Task: estimate the DFT-r2SCAN result for Zr2Ti3Ge4 (space group Pnma).
Answer: volume of the conventional unit cell 614.2 Å³ and number of atoms in the cell 36